Task: estimate the r2SCAN result for AlCu3 (#139).
Answer: ΔE_hull 2 meV/atom, E_coh 4.02 eV atom⁻¹, N(EF) 0.31 per eV per atom, band value of the electronic specific heat coefficient 2.88 mJ/(mol K²) and theoretical density 7.50 g/cm³

Q: What does r2SCAN give for GaZn4Sr2 (#11)?
A: The ΔE_hull is 48 meV/atom, the E_coh is 2.04 eV atom⁻¹, the N(EF) is 0.43 per eV per atom, the band value of the electronic specific heat coefficient is 7.14 mJ/(mol K²) and the theoretical density is 5.37 g/cm³.

Q: What does r2SCAN give for GaZn2RhBa (#123)?
A: The ΔE_hull is 13 meV/atom, the E_coh is 3.14 eV atom⁻¹, the N(EF) is 0.47 per eV per atom, the band value of the electronic specific heat coefficient is 5.60 mJ/(mol K²) and the theoretical density is 6.41 g/cm³.

Q: What does PBEsol+DMFT give for MoHfTi2C4 (#10)?
A: The electronic specific-heat coefficient γ is 7.808 mJ/(mol K²).

Task: estimate the r2SCAN+rVV10 result for amorphous 64.4TiO2·13Ta2O5·13.6PbO·9SiO2 (remark: a learned potential made the glass).
Answer: lattice vibrational entropy at 300 K 2.32 k_B per atom and E_ZPE 73.3 meV/atom

Q: What does r2SCAN give for IrRhV (#63)?
A: The ΔE_hull is 65 meV/atom, the E_coh is 6.19 eV atom⁻¹, the N(EF) is 0.72 per eV per atom, the band value of the electronic specific heat coefficient is 5.10 mJ/(mol K²), the theoretical density is 14.06 g/cm³ and the formation energy with SOC is -0.450 eV atom⁻¹.

Task: estimate the r2SCAN result for SrCu2GeS4 (P3221).
Answer: phonon entropy at 50 K 29.6 J/(mol K), phonon entropy at 100 K 89.6 J/(mol K), phonon entropy at 200 K 188.0 J/(mol K), phonon entropy at 298 K 257.6 J/(mol K), phonon entropy at 600 K 390.4 J/(mol K) and phonon entropy at 1000 K 491.2 J/(mol K)

Task: estimate the r2SCAN result for Cu6Eu2P5 (#139).
Answer: ΔE_hull 0.0 meV/atom, E_coh 4.03 eV atom⁻¹, N(EF) 0.23 per eV per atom, band value of the electronic specific heat coefficient 7.0 mJ/(mol K²) and theoretical density 7.01 g/cm³

Q: What does r2SCAN give for NbTiC (#166)?
A: The ΔE_hull is 70 meV/atom, the E_coh is 6.87 eV atom⁻¹, the N(EF) is 0.54 per eV per atom, the band value of the electronic specific heat coefficient is 3.84 mJ/(mol K²) and the theoretical density is 6.17 g/cm³.

Q: What does PBEsol+DMFT give for TaCoCu4 (F-43m)?
A: The electronic specific-heat coefficient γ is 4.734 mJ/(mol K²).

Q: What does r2SCAN give for Ca3Cu9Ga2 (Immm)?
A: The ΔE_hull is 74 meV/atom, the E_coh is 3.51 eV atom⁻¹, the N(EF) is 0.41 per eV per atom, the band value of the electronic specific heat coefficient is 13.6 mJ/(mol K²) and the theoretical density is 5.77 g/cm³.

Q: What does r2SCAN+U give for Pu2NpF11 (#72)?
A: The ΔE_hull is 49 meV/atom, the N(EF) is 0.43 per eV per atom, the band value of the electronic specific heat coefficient is 14.3 mJ/(mol K²), the theoretical density is 6.36 g/cm³ and the density of states at the Fermi level with spin-orbit coupling is 0.48 per eV per atom.

Q: What does r2SCAN give for ZnSiAs2 (zinc silicon arsenide) (#160)?
A: The ΔE_hull is 110 meV/atom, the E_coh is 3.14 eV atom⁻¹, the N(EF) is 0.09 per eV per atom, the band value of the electronic specific heat coefficient is 0.88 mJ/(mol K²) and the theoretical density is 4.64 g/cm³.
Measurements on ZnSiAs2 (chalcopyrite, I-42d) find a density of 4.7 g/cm³.

Task: estimate the r2SCAN result for ZrTa2Ru3 (P4/mmm).
Answer: ΔE_hull 46 meV/atom, E_coh 7.23 eV atom⁻¹, N(EF) 0.65 per eV per atom, band value of the electronic specific heat coefficient 9.24 mJ/(mol K²), theoretical density 12.76 g/cm³ and formation energy with SOC -0.487 eV atom⁻¹

Task: estimate the PET-OMAD-S (machine-learned potential) result for AgAuS4 (#13).
Answer: softest optical mode frequency at q = 0 (negative if unstable) 51.87 cm^-1, directionally averaged linear coefficient of thermal expansion (CTE) at 300 K 18.52 10⁻⁶/K, macroscopic Grüneisen parameter at 300 K 1.085, Cp (300 K) 138.00 J/(mol K) and absolute entropy at 298.15 K 198.72 J/(mol K)

Q: What does r2SCAN give for SnNiMg4 (#71)?
A: The ΔE_hull is 41 meV/atom, the E_coh is 2.61 eV atom⁻¹, the N(EF) is 0.24 per eV per atom, the band value of the electronic specific heat coefficient is 3.42 mJ/(mol K²), the theoretical density is 3.73 g/cm³ and the formation energy with SOC is -0.150 eV atom⁻¹.

Task: estimate the r2SCAN result for Mg2CuAu8 (Immm).
Answer: ΔE_hull 51 meV/atom, E_coh 3.41 eV atom⁻¹, N(EF) 0.28 per eV per atom, band value of the electronic specific heat coefficient 7.3 mJ/(mol K²), theoretical density 14.67 g/cm³ and formation energy with SOC -0.264 eV atom⁻¹

Task: estimate the PBEsol+DMFT result for GaPtV2 (#123).
Answer: electronic specific-heat coefficient γ 16.792 mJ/(mol K²)

Task: estimate the PBEsol+DMFT result for RuBaP (#129).
Answer: electronic specific-heat coefficient γ 4.854 mJ/(mol K²)

Q: What does r2SCAN give for Sn4Pd4Ba3 (#71)?
A: The ΔE_hull is 92 meV/atom, the E_coh is 3.94 eV atom⁻¹, the N(EF) is 0.58 per eV per atom, the band value of the electronic specific heat coefficient is 15.1 mJ/(mol K²), the theoretical density is 7.18 g/cm³ and the formation energy with SOC is -0.701 eV atom⁻¹.

Task: estimate the PBEsol+DMFT result for Bi2CoLa4 (#139).
Answer: electronic specific-heat coefficient γ 15.995 mJ/(mol K²)

Q: What does r2SCAN, harmonic, at constant volume give for Nb2Ba3S7 (#139)?
A: The harmonic heat capacity CV at 298 K (r2SCAN) is 277 J/(mol K).

Q: What does r2SCAN give for AlNi4Mg3La16 (#160)?
A: The ΔE_hull is 9 meV/atom, the E_coh is 3.95 eV atom⁻¹, the N(EF) is 1.06 per eV per atom, the band value of the electronic specific heat coefficient is 60.2 mJ/(mol K²) and the theoretical density is 5.91 g/cm³.

Task: estimate the r2SCAN result for AuIrLa3 (#62).
Answer: ΔE_hull 8 meV/atom, E_coh 5.24 eV atom⁻¹, N(EF) 0.97 per eV per atom, band value of the electronic specific heat coefficient 11.45 mJ/(mol K²), theoretical density 9.02 g/cm³ and formation energy with SOC -0.768 eV atom⁻¹